Calculated properties

Q: What does PBEsol give for CuRu7 (space group Cmm2)?
A: The cell volume is 210.5 Å³, the number of formula units Z is 2 and the volume per atom is 13.16 Å³.

Task: estimate the SevenNet-l3i5 (machine-learned potential) result for SnWO5 (space group Amm2).
Answer: unit cell volume (Z = 2) 204.3 Å³ and volume per atom 14.59 Å³

Task: estimate the r2SCAN result for Zn4AuSr2Ge3 (space group P-4m2).
Answer: volume of the conventional unit cell 202.1 Å³ and number of formula units Z 1

Task: estimate the PBEsol result for Al4Pt3Co (space group R3).
Answer: unit-cell volume (hexagonal axes, Z = 3) 332.3 Å³

Task: estimate the r2SCAN result for TlNaCl4 (space group P21/c).
Answer: unit cell volume (12 atoms) 324.4 Å³

Q: What does r2SCAN+D4 give for As2TeSe2 (space group P1)?
A: The volume of the unit cell is 152.1 Å³, the number of formula units Z is 1 and the volume per atom is 30.42 Å³.

Task: estimate the PBEsol result for CoIr3Ni3Ru5 (space group Imm2).
Answer: unit-cell volume 302.5 Å³ and number of formula units Z 2

Task: estimate the PBE+D3(BJ) result for TiHfTe4 (space group P-3m1).
Answer: cell volume V 161.1 Å³, number of formula units Z 1 and volume per atom 26.85 Å³